First-principles data

Within QSGW, SnSe2 (Fd-3m) is found to have a least direct gap by QSGW of 1.61 eV. In experiments on SnSe2 (CdI2 type, P-3m1), the smallest direct gap is 1.62 eV (single crystal, 300 K, forbidden direct transitions, optical absorption edge).